Calculated properties

Within MACE-MPA-0 (machine-learned potential), CdPtAl5 (space group P4/mmm) is found to have a unit cell volume (Z = 1) of 125.7 Å³. monoclinic Sc$_{6}$As$_{5}$Se (space group C2/m, no. 12) was studied in MACE-MPA-0 (machine-learned potential), where its unit cell volume (Z = 2) equals 495.2 Å³ and its volume per atom equals 20.63 Å³. rhombohedral Ti$_{4}$S$_{7}$Te (space group R3m, no. 160) was studied in DFT-PBEsol, where its unit cell volume (hexagonal axes) equals 700.8 Å³ and its number of atoms in the cell equals 36. Within DFT-PBEsol, TiSiO4 (space group F-43m) is found to have a unit cell volume of 494.8 Å³ and a number of formula units Z of 4. Within RPBE, tetragonal MoTaNb (space group I4mm, no. 107) is found to have a unit cell volume of 105.5 Å³, a number of atoms in the cell of 6 and a volume per atom of 17.58 Å³. Within DFT-PBEsol, CaTiAu2Ge (space group I-4m2) is found to have a unit cell volume of 196.9 Å³ and a number of formula units Z of 2. Within DFT-PBEsol, orthorhombic Al$_{4}$Ni$_{2}$CoPt (space group Amm2, no. 38) is found to have a unit cell volume of 196.5 Å³ and a number of atoms in the cell of 16. monoclinic Al$_{6}$Zn$_{12}$Ag$_{17}$Cu (space group Pm, no. 6) was studied in DFT-PBEsol, where its unit cell volume (Z = 1) equals 550.1 Å³. Within DFT (LDA), hcp Ni (space group P63/mmc) is found to have a unit cell volume (2 atoms) of 20.21 Å³. Within SevenNet-l3i5 (machine-learned potential), tetragonal Al$_{2}$BaO$_{4}$ (space group I4$_{1}$/a, no. 88) is found to have a unit cell volume of 383.4 Å³, a number of formula units Z of 4 and a volume per atom of 13.69 Å³. Within DFT (LDA), tetragonal NiRu$_{2}$Mo (space group P4/mmm, no. 123) is found to have a unit cell volume (4 atoms) of 51.32 Å³ and a volume per atom of 12.83 Å³. tetragonal Na$_{3}$BF$_{4}$I$_{2}$ (space group I$\bar{4}$2m, no. 121) was studied in DFT-PBE, where its unit cell volume equals 454.8 Å³, its number of atoms in the cell equals 20 and its volume per atom equals 22.74 Å³. rhombohedral In$_{2}$AuAg$_{3}$MgCa (space group R$\bar{3}$m, no. 166) was studied in DFT-PBEsol, where its unit cell volume (hexagonal axes) equals 944.3 Å³, its number of atoms in the cell equals 48 and its volume per atom equals 19.67 Å³. Within MACE-MPA-0 (machine-learned potential), Pb2SeSO6 (space group Pm) is found to have a unit cell volume (10 atoms) of 162.8 Å³. Within DFT (r2SCAN), V2W3 (space group R-3m) is found to have a unit cell volume (hexagonal axes, 15 atoms) of 221.7 Å³. Within rMS-RPBEl, rhombohedral PbBaTe$_{2}$ (space group R$\bar{3}$m, no. 166) is found to have a unit cell volume (hexagonal axes) of 479.7 Å³, a number of formula units Z of 3 and a volume per atom of 39.98 Å³. trigonal Zr$_{10}$KO$_{2}$N$_{9}$ (space group P$\bar{3}$m1, no. 164) was studied in DFT (r2SCAN), where its unit cell volume (Z = 1) equals 273.9 Å³ and its volume per atom equals 12.45 Å³. tetragonal Cs$_{2}$TeCl$_{4}$Br$_{2}$ (space group I4/mmm, no. 139) was studied in hybrid DFT (HSE06), where its unit cell volume (18 atoms) equals 651.0 Å³. trigonal Zn$_{7}$CdTe$_{8}$ (space group P3m1, no. 156) was studied in PET-MAD-S 1.6+D3(BJ) (machine-learned potential), where its unit cell volume equals 459.7 Å³ and its number of atoms in the cell equals 16. Within SevenNet-0 (machine-learned potential), monoclinic ZnPb$_{3}$S$_{3}$Te (space group Pm, no. 6) is found to have a unit cell volume (Z = 1) of 264.2 Å³. Within SevenNet-0 (machine-learned potential), hexagonal InAuZr (space group P6$_{3}$/mmc, no. 194) is found to have a unit cell volume (6 atoms) of 126.0 Å³. CaLaSeS (space group P4mm) was studied in DFT (r2SCAN), where its unit cell volume (Z = 2) equals 208.1 Å³. Within DFT (r2SCAN), Cu2S (space group Pn-3m) is found to have a unit cell volume (Z = 2) of 118.1 Å³. hexagonal Zr$_{4}$P$_{3}$Te (space group P$\bar{6}$m2, no. 187) was studied in DFT-PBEsol, where its unit cell volume equals 155.2 Å³ and its number of formula units Z equals 1.